First-principles data

r2SCAN run on Ga3ScO6 [R3] finished: volume of the unit cell (hexagonal axes) = 304.1 Å³, number of formula units Z = 3
r2SCAN run on CrLiGe2O6 [C2/c, no. 15] finished: volume of the unit cell (40 atoms) = 422.0 Å³
SevenNet-l3i5 (machine-learned potential) run on SrLiAs [P-6m2, no. 187] finished: volume of the unit cell (3 atoms) = 73.39 Å³
PBEsol run on AsTeS2 [P1] finished: volume of the unit cell = 223.1 Å³, number of atoms in the cell = 8
r2SCAN run on CrRu4Ga3 [I4/mmm] finished: volume of the unit cell (Z = 2) = 215.2 Å³
SevenNet-0 (machine-learned potential) run on InPdAu [P6_3/mmc, no. 194] finished: volume of the unit cell = 109.0 Å³, number of formula units Z = 2
r2SCAN run on CsCl-type InRh [Pm-3m, no. 221] finished: volume of the unit cell (2 atoms) = 32.94 Å³
optB88-vdW run on Al20Ti2La [Fd-3m, no. 227] finished: volume of the unit cell (184 atoms) = 3226 Å³
r2SCAN+rVV10 run on K2TlCdCl5 [Immm] finished: volume of the unit cell (18 atoms) = 535.5 Å³
SevenNet-l3i5 (machine-learned potential) run on RuTiSr2O6 [P4/mmm, no. 123] finished: volume of the unit cell = 123.7 Å³, number of formula units Z = 1, volume per atom = 12.37 Å³
r2SCAN run on SnGaO2 [R-3m, no. 166] finished: volume of the unit cell (hexagonal axes) = 159.1 Å³, number of formula units Z = 3, volume per atom = 13.26 Å³
r2SCAN run on WAlAuO6 [P222, no. 16] finished: volume of the unit cell = 402.8 Å³, number of atoms in the cell = 36
PBEsol run on Al2InSbAs2 [Imm2, no. 44] finished: volume of the unit cell (12 atoms) = 317.3 Å³
MACE-MPA-0 (machine-learned potential) run on CuAg2PS4 [Aem2, no. 39] finished: volume of the unit cell (Z = 4) = 654.9 Å³
PBEsol run on AlFe8 [I4/mmm, no. 139] finished: volume of the unit cell (Z = 2) = 197.8 Å³
PBEsol run on GaIn4NAs4 [I-4, no. 82] finished: volume of the unit cell = 479.3 Å³, number of formula units Z = 2
r2SCAN run on Cr4ZnSe3S [P-31m, no. 162] finished: volume of the unit cell (Z = 2) = 326.0 Å³
SOGGA11 run on Zn6AgBa [P4/mmm, no. 123] finished: volume of the unit cell (8 atoms) = 178.9 Å³, volume per atom = 22.37 Å³
HSE06 run on δ′-niobium(III) nitride finished: volume of the unit cell = 41.79 Å³, number of formula units Z = 2
r2SCAN run on Au2V [Cmcm, no. 63] finished: volume of the unit cell = 200.4 Å³, number of formula units Z = 4
PBEsol run on Ta2Sr3O8 [R-3m, no. 166] finished: volume of the unit cell (hexagonal axes) = 607.4 Å³, number of formula units Z = 3, volume per atom = 15.58 Å³
PBEsol run on NiB (nickel monoboride) [Pnma, no. 62] finished: volume of the unit cell = 62.92 Å³, number of formula units Z = 4
rev-vdW-DF2 run on InAlSi2S6 [P312, no. 149] finished: volume of the unit cell = 207.0 Å³, number of formula units Z = 1, volume per atom = 20.70 Å³
PBE+D3(BJ) run on ZnHgS2 [P3m1, no. 156] finished: volume of the unit cell (4 atoms) = 90.04 Å³
HSE06 run on BaSr2Cu3O6 [C2/m] finished: volume of the unit cell = 332.7 Å³, number of formula units Z = 2, volume per atom = 13.86 Å³
PET-OMAD-S (machine-learned potential) run on SnGeSi4 [P3m1, no. 156] finished: volume of the unit cell (Z = 1) = 135.5 Å³
r2SCAN run on Ru7Co [P-6m2, no. 187] finished: volume of the unit cell = 105.4 Å³, number of atoms in the cell = 8
r2SCAN run on Ru3Hf3SiP2 [P-62m, no. 189] finished: volume of the unit cell = 135.6 Å³, number of atoms in the cell = 9
r2SCAN run on Mn3SiC [R-3m] finished: volume of the unit cell (hexagonal axes, Z = 3) = 181.2 Å³
r2SCAN run on YNi2Al [P4/mmm] finished: volume of the unit cell = 60.73 Å³, number of atoms in the cell = 4
PBE run on Sn2Cu4Sr [I4/mcm, no. 140] finished: volume of the unit cell (Z = 4) = 534.2 Å³
TPSS run on Al2S2Te [I4_1md, no. 109] finished: volume of the unit cell (20 atoms) = 518.2 Å³